Computed values

r2SCAN meta-GGA run on Zr2ZnGa2 [Fdd2, no. 43] finished: average interband contribution to Im(ε) in the 800–2500 nm range = 29
r2SCAN meta-GGA run on Hf2NiP2 [P63/mmc, no. 194] finished: average interband contribution to Im(ε) in the 800–2500 nm range = 36
r2SCAN meta-GGA run on Sr5Ca2Sn3N2 [Cmmm, no. 65] finished: average interband contribution to Im(ε) in the 800–2500 nm range = 7.5
r2SCAN meta-GGA run on Nb6CoAs2 [P-62m, no. 189] finished: average interband contribution to Im(ε) in the 800–2500 nm range = 51
r2SCAN meta-GGA run on Cu4In [I4/m, no. 87] finished: average interband contribution to Im(ε) in the 800–2500 nm range = 3.6
r2SCAN meta-GGA run on rhodium monoarsenide [Pnma, no. 62] finished: average interband contribution to Im(ε) in the 800–2500 nm range = 27
r2SCAN meta-GGA run on Zr2NbGe2 [P4/mbm, no. 127] finished: average interband contribution to Im(ε) in the 800–2500 nm range = 31
r2SCAN meta-GGA run on Ho3Cu4Sn4 [C2/m, no. 12] finished: average interband contribution to Im(ε) in the 800–2500 nm range = 21
r2SCAN meta-GGA run on Ca4MgPd3 [I4/mcm, no. 140] finished: average interband contribution to Im(ε) in the 800–2500 nm range = 39
r2SCAN meta-GGA run on Sr2MgCu3Sb4 [P-4m2, no. 115] finished: average interband contribution to Im(ε) in the 800–2500 nm range = 4.0
r2SCAN meta-GGA run on SrCa2GeN [P4/mmm] finished: average interband contribution to Im(ε) in the 800–2500 nm range = 9.0
r2SCAN meta-GGA run on Nb3C2S [P63/mmc, no. 194] finished: average interband contribution to Im(ε) in the 800–2500 nm range = 58
r2SCAN meta-GGA run on TiCrCo [Imma, no. 74] finished: average interband contribution to Im(ε) in the 800–2500 nm range = 45
r2SCAN meta-GGA run on HfNbC [Pmn21, no. 31] finished: average interband contribution to Im(ε) in the 800–2500 nm range = 25
r2SCAN meta-GGA run on YNi2Al3 [P6/mmm, no. 191] finished: average interband contribution to Im(ε) in the 800–2500 nm range = 21
r2SCAN meta-GGA run on Zr2TaRu5Si2 [P4/mbm, no. 127] finished: average interband contribution to Im(ε) in the 800–2500 nm range = 15
r2SCAN meta-GGA run on TiNi6Pd [P4/mmm, no. 123] finished: average interband contribution to Im(ε) in the 800–2500 nm range = 53
r2SCAN meta-GGA run on Sr2Ir3Al9 [Cmcm, no. 63] finished: average interband contribution to Im(ε) in the 800–2500 nm range = 21
r2SCAN meta-GGA run on Sc2TiRu5Si2 [P4/mbm] finished: average interband contribution to Im(ε) in the 800–2500 nm range = 18
r2SCAN meta-GGA run on MgHf4In5 [P4/mmm] finished: average interband contribution to Im(ε) in the 800–2500 nm range = 33
r2SCAN meta-GGA run on Rh4In3Sn [I4/mmm] finished: average interband contribution to Im(ε) in the 800–2500 nm range = 14
r2SCAN meta-GGA run on Zr3PdPt2ZnGa2 [Amm2, no. 38] finished: average interband contribution to Im(ε) in the 800–2500 nm range = 24
r2SCAN meta-GGA run on NbCoAl5 [P4/mmm] finished: average interband contribution to Im(ε) in the 800–2500 nm range = 16
r2SCAN meta-GGA run on RuIrPd2 [R3m, no. 160] finished: average interband contribution to Im(ε) in the 800–2500 nm range = 73
r2SCAN meta-GGA run on Zr3S [I-4, no. 82] finished: average interband contribution to Im(ε) in the 800–2500 nm range = 45
r2SCAN meta-GGA run on Cu2AgIn [Fm-3m, no. 225] finished: average interband contribution to Im(ε) in the 800–2500 nm range = 1.7
r2SCAN meta-GGA run on ScMgZr2O [P4/mmm, no. 123] finished: average interband contribution to Im(ε) in the 800–2500 nm range = 29
r2SCAN meta-GGA run on Y2AgZn3Al4 [P-4m2, no. 115] finished: average interband contribution to Im(ε) in the 800–2500 nm range = 27
r2SCAN meta-GGA run on La2RhIn3 [Pmm2, no. 25] finished: average interband contribution to Im(ε) in the 800–2500 nm range = 32
r2SCAN meta-GGA run on Zr6NiBi2 [P-62m] finished: average interband contribution to Im(ε) in the 800–2500 nm range = 32
r2SCAN meta-GGA run on MgPtZn2 [Fm-3m, no. 225] finished: average interband contribution to Im(ε) in the 800–2500 nm range = 17
r2SCAN meta-GGA run on RhNb4S8 [P63/mmc, no. 194] finished: average interband contribution to Im(ε) in the 800–2500 nm range = 16